First-principles data

Calculations on negative charge carriers (e⁻) in ZnCd3O4 (Cmmm, No. 65) with r2SCAN + SOC (remark: The undoped crystal's own electrons and holes change the coefficient by 10 μV/K or more up to 10¹⁸ per cm³ at 300 K, up to 10¹⁹ at 600 K and up to 10¹⁹ at 900 K, and the second set's often at heavier doping and lower temperature too. Those values hang on the gap, and on giving electrons and holes the same relaxation time. r2SCAN usually makes a gap too narrow. HSE06 gives these bands a gap of 0.92 eV) yield a Seebeck coefficient at 600 K (doping 1e+18 per cm³) of -54 μV/K, a Seebeck coefficient at 600 K (doping 1e+19 per cm³) of -91 μV/K and a Seebeck coefficient at 600 K (doping 1e+20 per cm³) of -53 μV/K.
With r2SCAN + SOC, we obtain for holes in CaH4P2O8 (monobasic calcium phosphate) (P-1, No. 2) (remark: The holes are so heavy that they may hop rather than move in bands, which the calculation assumes) a Seebeck coefficient at 600 K (doping 1e+18 per cm³) of 816 μV/K, a Seebeck coefficient at 600 K (doping 1e+19 per cm³) of 617 μV/K, a Seebeck coefficient at 600 K (doping 1e+20 per cm³) of 419 μV/K and a Seebeck coefficient at 600 K (doping 1e+21 per cm³) of 222 μV/K.
Calculations on negative charge carriers (e⁻) in cubic silicon diphosphide with r2SCAN + SOC (remark: The undoped crystal's own electrons and holes change the coefficient by 10 μV/K or more up to 10²¹ per cm³ at 300 K, up to 10²¹ at 600 K and up to 10²¹ at 900 K, and the second set's often at heavier doping and lower temperature too. Those values, of which some even have their sign reversed, hang on the overlap, and on giving electrons and holes the same relaxation time. r2SCAN can close a real gap. HSE06 gives these bands no gap) yield a Seebeck coefficient at 600 K (doping 1e+18 per cm³) of 13 μV/K, a Seebeck coefficient at 600 K (doping 1e+19 per cm³) of 13 μV/K, a Seebeck coefficient at 600 K (doping 1e+20 per cm³) of 13 μV/K and a Seebeck coefficient at 600 K (doping 1e+21 per cm³) of -4 μV/K.
Calculations on holes in ScRb3Cl6 (Fm-3m, No. 225) with HSE06 + SOC yield a Seebeck coefficient at 600 K (doping 1e+18 per cm³) of 801 μV/K, a Seebeck coefficient at 600 K (doping 1e+19 per cm³) of 603 μV/K, a Seebeck coefficient at 600 K (doping 1e+20 per cm³) of 404 μV/K and a Seebeck coefficient at 600 K (doping 1e+21 per cm³) of 205 μV/K.